At the r2SCAN meta-GGA level, CaPd4Ag2 (I4/mmm, #139) shows a N(EF) of 0.30 per eV per atom.

According to r2SCAN meta-GGA, B2 ZrPd (Pm-3m) has a N(EF) of 1.08 per eV per atom.

At the r2SCAN meta-GGA level, MgPt2P (Pnma, #62) shows a N(EF) of 0.22 per eV per atom.

At the r2SCAN meta-GGA level, Ba2Sr3Ag2 (C2/m, #12) shows a N(EF) of 0.76 per eV per atom.